B2Rh5Sc2Zn (space group P4/mbm, No. 127); r2SCAN; shear modulus G: 90.3 GPa; Young modulus: 236 GPa; Poisson coefficient: 0.31; ρ_calc: 8.78 g/cm^3; B: 205 GPa; AU: 0.10
Mg2Pd9Cu (space group P4/mmm); r2SCAN; shear modulus G: 45.0 GPa; Young modulus: 123 GPa; Poisson coefficient: 0.37; ρ_calc: 9.99 g/cm^3; B: 154 GPa; AU: 1.3
AlNbNi (space group Imma, No. 74); r2SCAN; shear modulus G: 121 GPa; Young modulus: 299 GPa; Poisson coefficient: 0.24; ρ_calc: 7.06 g/cm^3; B: 188 GPa; AU: 0.08
AlMnNiTi (space group F-43m, No. 216); r2SCAN; shear modulus G: 120 GPa; Young modulus: 297 GPa; Poisson coefficient: 0.24; ρ_calc: 6.30 g/cm^3; B: 188 GPa; AU: 0.01
CrRu3 (space group P63/mmc, No. 194); r2SCAN; shear modulus G: 147 GPa; Young modulus: 366 GPa
Ag2SiTe3 (space group P21/c); r2SCAN+rVV10; shear modulus G: 13.7 GPa; Young modulus: 36.3 GPa; Poisson coefficient: 0.33; ρ_calc: 6.05 g/cm^3; B: 34.8 GPa; AU: 0.57
CoK2O3 (space group Cmcm, No. 63); r2SCAN; shear modulus G: 28 GPa; Young modulus: 73 GPa
BiRh6Sn5 (space group P-6, No. 174); r2SCAN; shear modulus G: 59 GPa; Young modulus: 155 GPa